In3Al2Ga2P7 in Imm2, #44 | DFT (PBEsol) | hole mass (harmonic mean over directions) 0.222 m_e | shear modulus (Hill average) 40.63 GPa | Young's modulus (Hill average) 103.6 GPa | highest zone-centre vibration of the computed cell 431.2 cm⁻¹ | energy of mixing from Ga2Al5P7 and Ga2In5P7 in the Imm2 structure 0.815 meV/atom | Poisson's ratio (Hill average) 0.275